According to r2SCAN meta-GGA, Ca₅In₂Sb (calcium indium antimonide) (space group I4/mcm, tetragonal) has a shortest In–In bond length of 2.92 Å, a NN Ca–In separation of 3.22 Å and a NN Ca–Sb separation of 3.46 Å.